Simulation summary

r2SCAN+U gives BaCuF₇Fe (C2) a hull distance of 0.0 meV atom⁻¹ and a density ρ of 4.93 g cm⁻³.

DFT-r2SCAN predicts that Ir₆MoRh (P6̄m2) has a G of 162 GPa, a Young modulus of 422 GPa, a negative ratio of transverse to axial strain of 0.30, a density ρ of 19.7 g cm⁻³, a bulk modulus −V(∂P/∂V) of 357 GPa and a universal anisotropy index A^U of 0.35.

DFT-r2SCAN gives BaGa₂Ir (Cmcm) a ΔHf of -0.59 eV atom⁻¹.

r2SCAN+SOC gives CdF₆Tl₂Zn (P4/mmm) (+2.4% biaxial strain in the (001) plane) an atomic volume of 16.1 Å3/atom.

DFT-r2SCAN predicts that Al₁₂RhY₄ (Im3̄m) has an ε′(633 nm) of 3.3 and an Im(ε) at 633 nm of 24.

r2SCANh predicts that perovskite NdO₃Sc has a G_iso of 90.8 GPa, an isotropic Young's modulus of 233 GPa, a Poisson coefficient ν in the isotropic approximation of 0.282, an elastic stiffness coefficient c11 of 295 GPa, an elastic stiffness coefficient c12 of 118 GPa and an elastic stiffness coefficient c13 of 133 GPa.

r2SCAN+rVV10 with HSE06 band edges gives InSe(0001) (P6₃/mmc) on top of SrHBr(001) (P4/nmm) a ΔEv (InSe relative to SrHBr) of 1.23 eV and a ΔEc (InSe relative to SrHBr) of -2.43 eV.

r2SCAN+rVV10 gives the (101̄0) facet of Nb₃Te₄ (P6₃/m) (Nb-terminated, with Te beneath and, on the other side, Te-terminated, with 2 Te beneath) a surface energy averaged over both terminations of 0.65 J/m² and an average of the principal surface stresses (mean of both faces, tension positive) of 0.9 N/m.